Simulation summary

formula & symmetry & theory & conventional cell volume [Å³] & number of formula units Z \\
\hline
Pt₃SeS₂ & P4₂/mmc & DFT (r2SCAN) & 235.3 & 2 \\